DFT results

1. sillimanite (Al2SiO5), substitutional fluorine on the oxygen site (F_O), 4c position, (x, y, z) = (0.0, 0.25, 0.52): r2SCAN with HSE06 band edges transition level above valence band (+1/-1) 5.30 eV, transition level below conduction band (+1/-1) 1.77 eV